Calculations on Fe4As4SbP3 (Cm) with r²SCAN yield a hole mass (harmonic mean over directions) of 1.958 m_e and an energy of mixing from FeAsP and FeAsSb in the P2/m structure of -5.416 meV/atom.
With rVV10, we obtain for C14H18Ag2Cl4N2 (C2/m) (+3% biaxial strain in the (001) plane, other dimensions held) (remark: doubtful) a hole mass (harmonic mean over directions) of 3.118 m_e.
Calculations on Cd5 Hg1 S1 Te5 (P3m1) with TM (remark: doubtful: the gap is so narrow that the bands may be inverted) yield a hole mass (harmonic mean over directions) of 0.149 m_e.
With vdW-DF3-opt2, we obtain for ordered CuGa$_{0.5}$Al$_{0.5}$S$_2$ (I-4) a hole mass (harmonic mean over directions) of 0.560 m_e.
With LAK, we obtain for Nb1 Ni2 Sn2 Y1 (R3m) a hole mass (harmonic mean over directions) of 0.792 m_e.
Calculations on Cs2 Ga1 Sc1 Te4 (C2) with r²SCAN yield a hole mass (harmonic mean over directions) of 1.059 m_e.
With OFR2, we obtain for Ba4 O1 Te3 (Pm-3m) a hole mass (harmonic mean over directions) of 1.267 m_e.
Calculations on monoclinic AgCNS with GGA-PBEsol yield a hole mass (harmonic mean over directions) of 1.053 m_e.